Computed values

Within GFN1-xTB (tight binding), Ga6P3As2Sb (space group #156) is found to have a minimum optical phonon frequency ω_min at the Γ point (imaginary modes negative) of 26.80 cm^-1. Cs2CrVS4 (space group #70) was studied in r²SCAN+rVV10, where its energy above the convex hull equals 75 meV per atom, its cohesive energy equals 4.07 eV per atom and its mass per unit volume equals 3.48 g/cm³. Within r²SCAN+rVV10, PtAsS4 (space group #12) (at 600 kelvin) (remark: metallic, and in good metals electrons carry most of the heat; the lattice part leaves out scattering by electrons, so may be too high) is found to have a κL,a of 0.75 W m-1 K-1, a κL along b of 4.3 W m-1 K-1 and a lattice thermal conductivity κl in the c direction of 5.7 W m-1 K-1. A neutral Cs vacancy in CsKNa2Te2 (space group P4mm) (24-atom cell) was studied in LDA (remark: doubtful), where its total magnetization of the cell equals 0.005 μ_B and its maximum site-projected spin moment equals 0.000 μ_B. Within r²SCANh, indium monoxide (space group #139) is found to have a magnetic moment of 0.0 μB per atom. Within r²SCAN+U, VSiF6 (space group #148) (at 300 kelvin) is found to have a phonon frequency below which 50% of the heat is carried for a grain size of 100 nm of 79 cm^-1 and a phonon frequency below which 90% of the heat is carried for a grain size of 100 nm of 243 cm^-1. Germanium substituting for lanthanum next to a lanthanum vacancy (Ge(La)–V(La)) in hexagonal lanthana was studied in HSE (remark: the host may rearrange around Ge_La–v_La(-4); Ge_La–v_La(-4) may not be converged; Ge_La–v_La can rearrange into a lower defect), where its (2−/4−) transition level above the valence band equals 3.74 eV and its (2−/4−) transition level below the conduction band equals 1.56 eV. Y2Pt2Al (space group #71) was studied in r²SCAN, where its ρλ along the worst axis equals 35.3 ×10⁻¹⁶ Ω m². Within r²SCAN+U+rVV10, Cs2PbNiCl6 (space group #225) is found to have an energy above the convex hull of 21 meV per atom, a mass per unit volume of 4.30 g/cm³ and a ΔEf with SOC of -1.638 eV per atom. C8H8Br2CdN2S2 (space group #2) was studied in r²SCAN+rVV10, where its energy separation between the two highest valence bands equals 0.16 eV. Within r²SCAN, PuWO6 (space group R-3) is found to have an effective mass of electrons in the (001) plane of 1.9 m0 and an electron effective mass along [001] of 3.3 m0. CaRhIrSi2 (space group #119) was studied in HSE, where its theoretical band gap equals 0.0 eV. Within r²SCAN, Co2Pd2AsP (space group P4mm) is found to have an interband ε2 at 0.5 eV of 42, an interband ε2 at 0.75 eV of 41, an interband ε2 at 1 eV of 32, an interband ε2 at 1.25 eV of 28, an interband ε2 at 1.5 eV of 25 and an interband ε2 at 2 eV of 17. Within GGA-PBEsol, Sb2RuFeO6 (space group #8) (ε = -4.5% along [100], all other strain components zero) is found to have a magnetic moment of 0.4 μB per atom. glassy In13Si20Te67 was studied in r²SCAN+rVV10 (remark: a learned potential made the glass), where its optical dielectric constant equals 9.95 and its static dielectric constant ε0 equals 15.3. The (001) surface of Cd2SnGeP4 (space group I-4) (ending in half a plane of P over CdGe and, on the other side, ending in half a plane of P over CdSn) was studied in r²SCAN, where its average surface energy equals 0.78 J/m², its energy of occupied surface states above the valence band maximum equals 0.15 eV and its average tensile surface stress (τ11 + τ22)/2 equals 1.1 N/m.